Computed values

Task: estimate the r2SCAN+U result for Sr(VO)2(AsO4)2 (space group #19).
Answer: formation energy -2.2 eV per atom

Task: estimate the r2SCAN result for NbRh2 (space group #62).
Answer: field gradient Vzz (Nb) -3.13 ×10²¹ V/m², field gradient's asymmetry (Nb) 0.66, quadrupole coupling size (Nb) 24.2 MHz and highest NQR line (Nb) 3.89 MHz